With HSE06, we obtain for LuBiO3 (Pnma) a calculated E_g (direct) of 3.96 eV, a calculated SOC-corrected band gap of 3.53 eV and a calculated smallest same-k valence-to-conduction gap with SOC of 3.53 eV.
With HSE06 with spin–orbit coupling, we obtain for Sr2CaBN3 (P4/mmm) an intrinsic electrical conductivity divided by the relaxation time at 900 K of 0.00021 ×10¹⁸ per Ω m s.
With r2SCAN with HSE06 band edges, we obtain for the U_i defect in orthorhombic UO2Cl2 (Pnma) (remark: further charges may be stable) a (+/0) level relative to the valence band maximum of 2.14 eV and a (+/0) level's depth below the conduction band minimum of 1.29 eV.
With r²SCAN, we obtain for monoclinic Na2GdIO6 (P21/c) a formation energy per atom of -1.8 eV per atom.
With r2SCAN+rVV10, we obtain for K2HgAuCl6 (C2/m) a CBM effective mass of 5.30 m0.
Calculations on K2H7P3O9 (P-1) with r2SCAN shifted to the HSE06 gap yield a long-wavelength index of refraction of 1.51, a high-frequency dielectric constant of 2.27, a refractive index at a wavelength of 589 nm of 1.52, a static electronic birefringence of 0.040, a refractive-index anisotropy at 589 nm of 0.041 and a V_d of 73.
With r2SCAN+rVV10, we obtain for InZnSnGeOx glass (In:Zn:Sn:Ge = 30:29:27:14) (remark: a learned potential made the glass; this method failed its lab check; its conductivities tend to be low) an Allen–Feldman thermal conductivity κ_AF at T = 100 K of 0.432 W/(m K), an Allen–Feldman thermal conductivity κ_AF at T = 150 K of 0.561 W/(m K), an Allen–Feldman thermal conductivity κ_AF at T = 200 K of 0.648 W/(m K), an Allen–Feldman thermal conductivity κ_AF at T = 250 K of 0.706 W/(m K), an Allen–Feldman thermal conductivity κ_AF at T = 400 K of 0.796 W/(m K) and an Allen–Feldman thermal conductivity κ_AF at T = 500 K of 0.823 W/(m K).
With r²SCAN, we obtain for monoclinic MgZr5N6 (magnesium zirconium nitride) (C2/m) a mean Bader atomic volume of magnesium of 4.7 Å^3, a mean Bader atomic volume of zirconium of 11.3 Å^3 and a mean Bader atomic volume of nitrogen of 13.4 Å^3.
With r2SCAN+rVV10, we obtain for a CuS2(100)/CuAl2(110) stack a work of separation per unit area of 2.77 J m⁻², a minimum atom–atom distance between film and substrate of 2.19 Å and a ΔΦ (CuS2 relative to CuAl2) of 0.84 eV.
With HSE06, we obtain for monoclinic CsBiSnTe3 (cesium bismuth tin telluride) (P21/m) a calculated band gap of 1.2 eV.
Calculations on rhombohedral KBa4Sr3Bi3Te3(13-41) (R3) with r2SCAN+rVV10 (remark: may be polar) yield a specific surface energy of 0.7 J m⁻².
Calculations on tetragonal MoZrCrRu intermetallic (P4mm) with MACE-MPA-0 (machine-learned potential) yield a bulk modulus B_0 of 199 GPa.
Calculations on monoclinic Rb2RuBr4Cl2 (C2/m) with r2SCAN+rVV10 yield a closest Ru–Cl contact distance of 2.29 Å, a closest Ru–Br contact distance of 2.52 Å and a closest Rb–Cl contact distance of 3.39 Å.
With r2SCAN+U, we obtain for monoclinic NaNi3O6 (sodium nickel oxide) (C2/m) an atomic volume of 11 Å^3/atom.
With r²SCAN, we obtain for orthorhombic CsTlZnF6 (cesium thallium zinc fluoride) (Imma) an effective mass of holes in the a direction of 0.78 m0, a hole eff. mass (c direction) of 2.7 m0 and a m_h* (∥ b) of 4.1 m0.
With r2SCAN+rVV10 with HSE06 band edges, we obtain for P213 RuSi(110) on I41/a BaAu2O4(112) a hole barrier from RuSi into BaAu2O4 of 1.87 eV and an electron barrier from BaAu2O4 into RuSi of -0.437 eV.
Calculations on orthorhombic TcNi2 intermetallic (Immm) with r²SCAN yield a shear modulus G of 116 GPa and a Young's modulus E of 306 GPa.
With r2SCAN with spin–orbit coupling, we obtain for n-type conduction in trigonal YAlWO6 (yttrium aluminum tungsten oxide) (P-31c) a Seebeck coefficient (1e+18 cm⁻³ doping, 900 K) of -724 μV/K, a Seebeck coefficient (1e+19 cm⁻³ doping, 900 K) of -526 μV/K, a Seebeck coefficient (1e+20 cm⁻³ doping, 900 K) of -331 μV/K and a Seebeck coefficient (1e+21 cm⁻³ doping, 900 K) of -156 μV/K.
Calculations on monoclinic Y3Ru3Ga8 intermetallic (C2/m) with SG4 yield a DOS near E_F (about ±0.4 eV) of 0.536 states/eV per atom.
Calculations on Nb2Se9 (P-1) with r²SCAN yield a fixed-lattice el-ph contribution to dE_g/dT at room temperature of -1.08 meV/K, a fixed-lattice el-ph contribution to ΔE_g(ZPR) of -143 meV and an electron-phonon renormalization of the band gap at room temperature (fixed lattice) of -377 meV.
With r²SCAN, we obtain for trigonal SrSnTeO6 (P312) an average on-site force constant of Sr of 97 N/m, an average on-site force constant of Sn of 450 N/m, an average on-site force constant of Te of 748 N/m and an average on-site force constant of O of 232 N/m.
Calculations on hexagonal CePdAl intermetallic (P-62m) with r²SCAN yield a width of the hyperbolic region of 0.00 eV and an absorptive part ε_2 of the interband dielectric function averaged from 800 to 2500 nm of 39.
With r2SCAN+rVV10, we obtain for a PtO2(110)/HgCdTe2(001) [zincblende (100)] stack a work of separation per unit area of 1.47 J m⁻², a minimum atom–atom distance between film and substrate of 2.04 Å and an interfacial dipole of 2.47 eV.
Calculations on the v_O⁰ defect in beta-Ba2TiO4 (site 4e at 0.28 0.01 0.57, O-rich) with r²SCAN yield a formation energy of the unrelaxed defect of 6.51 eV and a total magnetic moment change ΔM of 0.0 μB.
Calculations on monoclinic C6H2N14O4 (P21/c) with r2SCAN+rVV10 yield an energy offset between the first and second valence bands of 0.00 eV.
With r²SCAN, we obtain for cubic Ge3Sb4O12 (I-43d) a shear modulus G of 37.4 GPa, a Young's modulus E of 83.6 GPa, a Poisson's ratio ν of 0.12, a ρ_calc of 5.07 g/cm³, a modulus of hydrostatic compression of 36.4 GPa and a universal anisotropy of 0.03.
With r2SCAN+rVV10, we obtain for monoclinic TlAuZrTe3 (thallium gold zirconium telluride) (P21/m) a mean energy of the filled zirconium 4d states measured from the valence band edge of -2.94 eV, a tellurium 5s occupation number per atom of 1.8, a mean energy of the filled tellurium 5s states measured from the valence band edge of -11.54 eV, a tellurium 5p occupation number per atom of 4.4 and a mean energy of the filled tellurium 5p states measured from the valence band edge of -2.93 eV.
Calculations on Cd2MnSe3 (Cc) with r2SCAN+rVV10 yield a calculated E_g (direct) of 1.42 eV.
Calculations on triclinic C36H30N4 (P-1) with r2SCAN+rVV10 yield an elastic stiffness C45 of 1.1 GPa, an elastic stiffness C46 of -0.1 GPa and an elastic stiffness C56 of 0.3 GPa.
With HSE06 with spin–orbit coupling, we obtain for n-type conduction in tetragonal Ca2Sb (calcium antimonide) (I4/mmm) a (PF/τ)_max (300 K) of 6.8 ×10¹⁰ W/(m K² s), a (PF/τ)_max (600 K) of 14 ×10¹⁰ W/(m K² s) and a (PF/τ)_max (900 K) of 28 ×10¹⁰ W/(m K² s).
With r2SCAN+U, we obtain for triclinic Fe17Ti11O42 (iron titanium oxide) (P1) a net spin moment of 0.6 μB per atom.
Calculations on C12H8N6O2S2 (P-1) with r2SCAN+rVV10 yield a DOS effective mass m_d* of the conduction band of 8.6 m0, an effective density of states in the conduction band at room temperature of 6.3e+20 cm^-3, an energy separation to the next conduction band of 0.13 eV, an effective hole mass of 20 m0, a hole DOS mass m_dh of 13 m0 and a N_V (300 K) of 1.1e+21 cm^-3.